First-principles data

compound; symmetry; case; functional; remark; result
K2Sc2US6; C2/m; -; r2SCAN+rVV10; -; effective mass of electrons 19.00 m₀
La3MgC; C2/m; -; r²SCAN; metallic, and in good metals electrons carry most of the heat; "ratio of bulk to shear moduli (K/G) 1.91; vl 3.40 km/s; shear wave velocity 1.89 km/s; average elastic wave velocity vm 2.10 km/s; Debye temperature 205 K; κ_min 0.43 W/mK"
RbH5P2O8; C2/c; holes; HSE06 + spin-orbit coupling; The holes are so heavy that they may hop rather than move in bands, which the calculation assumes; "S at carrier concentration 1e+18 cm⁻³ and T = 900 K 881 μV/K; S at carrier concentration 1e+19 cm⁻³ and T = 900 K 683 μV/K; S at carrier concentration 1e+20 cm⁻³ and T = 900 K 484 μV/K; S at carrier concentration 1e+21 cm⁻³ and T = 900 K 285 μV/K"
Pb3MgCl8; R-3m; -; r2SCAN shifted to the HSE06 gap + spin-orbit coupling; -; "photon energy at which the direct absorption coefficient reaches 1 μm⁻¹ 3.85 eV; computed absorption onset relative to the band gap 0.15 eV; photon energy at which the direct absorption coefficient reaches 10 μm⁻¹ 4.18 eV; direct absorption coefficient at 589 nm 0.00 per μm; photovoltaic efficiency limit of a 0.5 μm film from direct optical transitions 0.1 %"
Hf2CBi; P63/mmc; -; r2SCAN with the coupling to phonons; -; Sommerfeld constant γ from r2SCAN 5.97 mJ/(mol K²)
CuTaO3; C2/m; -; r²SCAN; -; "elastic stiffness constant C11 124 GPa; elastic stiffness constant C12 47.4 GPa; elastic stiffness constant C13 58.1 GPa; elastic stiffness constant C22 110 GPa; elastic stiffness constant C23 42.4 GPa; elastic stiffness constant C33 194 GPa"
MgBeS2; I-42d; at 300 K; r²SCAN; -; "upper cut-off frequency enclosing 50% of the integrated spectral thermal conductivity κ(ω) for 100 nm grains 115 cm-1; upper cut-off frequency enclosing 90% of the integrated spectral thermal conductivity κ(ω) for 100 nm grains 263 cm-1"
AgGaOS; P2_1/c; -; r²SCAN; -; crystallographic density Dx 5.11 g cm⁻³
Cu3TaNbO8; P1; -; r2SCAN+U; -; mean atomic volume 12 Å³ per atom
double perovskite neodymium magnesium titanate; -; -; r²SCAN; -; "1D u_rms(Nd) at 0 K 0.033 Å; 1D u_rms(Mg) at 0 K 0.047 Å; 1D u_rms(Ti) at 0 K 0.037 Å; 1D u_rms(O) at 0 K 0.055 Å"
Y5ZrRu6; Immm; -; r²SCAN; -; K0 129 GPa
SrSe2O5 (strontium diselenite); P-1; conduction electrons; r2SCAN + spin-orbit coupling; -; "S at carrier concentration 1e+18 cm⁻³ and T = 300 K -659 μV/K; S at carrier concentration 1e+19 cm⁻³ and T = 300 K -461 μV/K; S at carrier concentration 1e+20 cm⁻³ and T = 300 K -264 μV/K; S at carrier concentration 1e+21 cm⁻³ and T = 300 K -80 μV/K"